First-principles data

Q: What does r²SCAN give for BiMg2InO6 (R3)?
A: The average Bader volume of Bi is 13.0 Å3, the average Bader volume of Mg is 4.7 Å3, the average Bader volume of In is 12.0 Å3 and the average Bader volume of O is 13.9 Å3.

Task: estimate the strained cells' levels (r²SCAN, without spin-orbit coupling) result for Au3ScO6 (P-1) (temperature: 900, bands: hse06, carriers: electrons, doping: 19).
Answer: deformation potential constant E1 for electrons 5.1 eV

Q: What does r²SCAN with HSE06 band edges give for vanadium on the Ge site in KTP-type potassium germanyl phosphate (crystallographic site 4a located at 0.13, 0.5, 0.56) (remark: further charges may be stable)?
A: The trap level Et − Ev (+1/0) is 2.34 eV, the trap depth Ec − Et (+1/0) is 3.30 eV, the trap level Et − Ev (0/−1) is 3.87 eV and the trap depth Ec − Et (0/−1) is 1.77 eV.

Task: estimate the r²SCAN+rVV10 with HSE06 band edges result for an Ima2 Ba2In2O5 (100)/I-42d CdSiAs2 (101) junction.
Answer: VBO (Ba2In2O5 relative to CdSiAs2) -0.468 eV and CBO (Ba2In2O5 relative to CdSiAs2) 0.258 eV

Task: estimate the r²SCAN+U result for LiCrSi2O6 (C2/c).
Answer: effective mass of electrons at an angle of 2° to the crystallographic a axis 3.8 mₑ, electron m* (∥ b) 4.7 mₑ and electron effective mass at 2° from the normal to the ab plane 23 mₑ

Task: estimate the HSE result for HfNb2Mo (P4/mmm).
Answer: compression modulus 164 GPa

Q: What does r²SCAN give for Nb5Pd4Au (P4/mmm)?
A: The ε″ (interband, 3 eV) is 15 and the ε″ (interband, 5 eV) is 10.

Q: What does r²SCAN+rVV10 give for CsLiPtCl6 (P312)?
A: The ΔE(VB1–VB2) is 0.01 eV.

Q: What does r²SCAN give for PuWC2 (Pnma)?
A: The compression modulus is 215 GPa.

Task: estimate the r²SCAN result for Mn6Si2B (P-62m).
Answer: ρ_calc 6.12 g/cm³, energy relative to competing phases 38 meV/atom, cohesive energy per atom 4.19 eV atom⁻¹ and density of states at the Fermi level 0.44 per eV per atom

Q: What does r²SCAN+U+rVV10 give for CsTlMoCl6 (P312)?
A: The in-plane (ab) electron effective mass is 3.8 mₑ.

Task: estimate the r²SCAN result for Y4MgAl3 (P4/mmm).
Answer: CIE 1976 lightness 82, CIELAB a* 2, CIELAB b* 3 and CIE 1976 a,b chroma 3